Simulation summary

* TiW2 (I4/mmm): PET-OMAD-S (machine-learned potential) frequency of the lowest Γ-point optical mode (negative values denote imaginary frequencies) 163.5 cm⁻¹, directionally averaged linear coefficient of thermal expansion (CTE) at 300 K 5.750 10⁻⁶/K, average Grüneisen parameter at 300 K 1.438, molar heat capacity at constant pressure and 300 K 70.77 J/(mol K), entropy S at T = 298.15 K 95.70 J/(mol K)
* Nb3Ga2 (P4/mbm): PBEsol, quasi-harmonic to first order, at constant pressure molar heat capacity C_p at 300 K using the PBEsol functional 118.0 J/(mol K)
* BaUWO7 (Cmcm): r2SCAN+rVV10, harmonic, at constant volume r²SCAN-calculated harmonic lattice heat capacity C_v at 298 K 196 J/(mol K)
* AuCu3-type LaBi3: PBEsol frequency of the lowest Γ-point optical mode (negative values denote imaginary frequencies) 74.38 cm⁻¹, directionally averaged linear coefficient of thermal expansion (CTE) at 300 K 18.58 10⁻⁶/K, average Grüneisen parameter at 300 K 2.386, molar heat capacity at constant pressure and 300 K 104.48 J/(mol K), entropy S at T = 298.15 K 223.48 J/(mol K)
* Al4P3As (R3m): PET-OMAD-S (machine-learned potential) frequency of the lowest Γ-point optical mode (negative values denote imaginary frequencies) 65.01 cm⁻¹, directionally averaged linear coefficient of thermal expansion (CTE) at 300 K 3.418 10⁻⁶/K, average Grüneisen parameter at 300 K 0.487, molar heat capacity at constant pressure and 300 K 169.04 J/(mol K), entropy S at T = 298.15 K 183.04 J/(mol K)
* B1 rubidium hydride (RbH): PBE (remark: doubtful) directionally averaged linear coefficient of thermal expansion (CTE) at 300 K 42.36 10⁻⁶/K, average Grüneisen parameter at 300 K 1.220, molar heat capacity at constant pressure and 300 K 41.72 J/(mol K), entropy S at T = 298.15 K 64.60 J/(mol K)
* KIrTe2 (R-3m), element: Te: r2SCAN+rVV10, harmonic first phonon band gap edge ratio from r2SCAN (upper/lower, 1 when there is no gap) 1, r2SCAN ZPE 23.9 meV per atom, r2SCAN vibrational entropy at 298 K 157.2 J/(mol K), mean vibration frequency of tellurium atoms with the r²SCAN meta-GGA 135 cm⁻¹, ⟨F⟩_Te (r²SCAN) 150 N/m, one-dimensional root-mean-square displacement of tellurium at 0 K from r2SCAN 0.0349 Å
* MgRuSb (P4/nmm): r2SCAN, quasi-harmonic to first order, at constant pressure, with the electrons' part, if any heat capacity at constant pressure at 300 K (r2SCAN) 72.0 J/(mol K)
* NaCo8S8 (Fm-3m), double counting: fixed, kelvin: 600: PBEsol+DMFT at 600 K with a fixed double counting proportion of states on the magnetic ions at the poorer edge of the DMFT band gap, defined as 0 if the gap is absent or set by a broad band 0.0 %, electronic heat capacity coefficient by DMFT 54 mJ/(mol K²)
* LuRhGe (Pnma): PET-MAD, by thermodynamic integration uMLIP-predicted melting point 1892 K, latent heat of fusion (universal MLIP) 94.5 kJ/mol, ΔV/V on melting (uMLIP) 7.8 %
* NaCl-type calcium selenide (CaSe): PBEsol directionally averaged linear coefficient of thermal expansion (CTE) at 300 K 14.62 10⁻⁶/K, average Grüneisen parameter at 300 K 1.466, molar heat capacity at constant pressure and 300 K 48.48 J/(mol K), entropy S at T = 298.15 K 69.66 J/(mol K) [experiment: heat capacity 48.1 J/(mol K) (B1, 298.15 K), standard entropy 67 J/(mol K) (B1, 298.15 K)]
* LuTeF (Pnma): PBEsol, harmonic, at constant volume harmonic C_v(298 K) from PBEsol 69.9 J/(mol K)